Q: What does r2SCAN give for melt-quenched amorphous Co–Fe–B (82 at.% Co, 5 at.% Fe and 13 at.% B) (remark: a learned potential made the glass)?
A: The ρ is 8.51 g/cm^3.

Q: What does r2SCAN give for SrTaCu2As3 (space group P-4m2)?
A: The mass density is 7.21 g/cm^3, the ΔE vs. competing phases is 268 meV per atom, the E$_{coh}$ per atom is 4.10 eV atom⁻¹ and the density of states at the Fermi level is 0.57 per eV per atom.

Task: estimate the r2SCAN result for AsGaTm (space group Cmcm) (nonmagnetic calculation).
Answer: mass density 7.90 g/cm^3 and density of states at the Fermi level 0.194 per eV per atom

Q: What does r2SCAN give for Fe2NiSi (space group P4/mmm)?
A: The mass density is 7.349 g/cm^3, the mean distance to the closest neighbouring atom is 2.434 Å, the unit-cell parameter a is 3.443 Å, the unit-cell edge length c is 3.784 Å and the ⟨d$_{NN}$⟩ (Si site, 12-fold coordination) is 2.517 Å.